[rigid-ion Morse (force field)] tetragonal BaTiO3 (space group P4mm) (remark: doubtful): unit cell volume = 64.13 Å³, number of atoms in the cell = 5, volume per atom = 12.83 Å³
[r2SCAN+D3(BJ)] Mo4Se5S3 (space group Cm): unit cell volume = 469.4 Å³, number of formula units Z = 2